formula; space group; case; method; remark; result
Yb2Ge2O7; Fd-3m; -; HSE06; -; "optical dielectric constant 3.94; refractive index n 1.98; refractive index anisotropy (Δn) 0.000; reflectance R (hν < Eg) 0.109; electronic polarizability 14.0 Å³ per formula unit"
monoclinic Y6CSe5; C2/m; -; r2SCAN; -; compression modulus 82 GPa
orthorhombic Au2O7Se2; Pba2; -; rev-vdW-DF2; -; "mass density 6.79 g/cm3; E_hull (compound itself excluded from the hull) 6 meV atom⁻¹"
rhombohedral MoGeO2; R-3m; ε_[11-20] = -3%, uniaxial; HSE06; -; min. optical phonon freq. at Γ (imag. as negative) 80.97 cm-1
orthorhombic nickel(II) arsenate; -; -; r²SCAN+U, with faces that a learned potential relaxed and DFT didn't; -; 5 nm particle formation energy from slabs optimized with a machine learning potential rather than DFT -1.307 eV/atom
monoclinic SnMgPAs; Cc; -; HSE06; -; electron effective mass m* 0.12 m_e
tetragonal Nd4Na5Ge4O16F; I-4; -; r2SCAN; -; "ab-plane effective electron mass 0.47 m_e; me* along c 0.48 m_e"
hexagonal VTi2C2Si; P63mc; -; PET-OMAD-S (machine-learned potential); -; heat of formation -0.84 eV/atom
orthorhombic Ga2InZn3Pd3Rh3; Cmm2; at 2 GPa; PBEsol; -; min. optical phonon freq. at Γ (imag. as negative) 59.63 cm-1
orthorhombic AuTa4; Fmmm; -; r2SCAN; -; compression modulus 199 GPa
ε-tricopper antimonide; -; -; PBEsol; -; "mass density 9.06 g/cm3; E_hull (compound itself excluded from the hull) 71 meV atom⁻¹; density of states at the Fermi level 0.28 per eV per atom"
rhombohedral Sr6ScAlB6O18; R-3; n-type conduction; r²SCAN+SOC; The electrons are so heavy that they may hop rather than move in bands, which the calculation assumes; "thermopower at 600 K for a doping level of 1e+18 cm⁻³ -804 μV K⁻¹; thermopower at 600 K for a doping level of 1e+19 cm⁻³ -606 μV K⁻¹; thermopower at 600 K for a doping level of 1e+20 cm⁻³ -407 μV K⁻¹; thermopower at 600 K for a doping level of 1e+21 cm⁻³ -202 μV K⁻¹"
ScPd2Sn; P63/mmc; (10-10) surface, 7.7 Å film; HSE06; -; WF 3.87 eV
cubic GaPdYMg; F-43m; -; PET-MAD-S 1.6 (machine-learned potential); -; min. optical phonon freq. at Γ (imag. as negative) 76.59 cm-1
CaNiSc4O8; R3m; -; r²SCAN+U; -; largest sphere-integrated spin magnetisation 1.69 μ_B
monoclinic BiRbBr4; C2/c; -; r²SCAN+rVV10; -; heat of formation -1.21 eV/atom